AMSET without the carriers' screening of phonons (r²SCAN's bands fitted to HSE06's, with spin-orbit coupling) run on HgZn₂Sb₃ (P2₁/c) finished: μ_p at 600 K from AMSET = 64 cm² V⁻¹ s⁻¹, p-type PF_max (AMSET, 600 K) = 39.0 μW/(cm K²), Seebeck coefficient calculated with AMSET at 600 K and a hole concentration of 10¹⁹ cm⁻³ = 405 uV/K, peak p-type ZT at 600 K with an assumed lattice thermal conductivity = 1.39, μ_h (AMSET, 600 K, second-best axis) = 49 cm² V⁻¹ s⁻¹, hole POP scattering rate at 600 K (undoped crystal) = 38.9 per ps
AMSET without the carriers' screening of phonons (r²SCAN's bands fitted to HSE06's, with spin-orbit coupling) run on BeCdSn₂P₄ (I-4) finished: μ_p at 600 K from AMSET = 89 cm² V⁻¹ s⁻¹, p-type PF_max (AMSET, 600 K) = 36.6 μW/(cm K²), Seebeck coefficient calculated with AMSET at 600 K and a hole concentration of 10¹⁹ cm⁻³ = 382 uV/K, peak p-type ZT at 600 K with an assumed lattice thermal conductivity = 0.99, μ_h (AMSET, 600 K, second-best axis) = 94 cm² V⁻¹ s⁻¹, hole POP scattering rate at 600 K (undoped crystal) = 39.0 per ps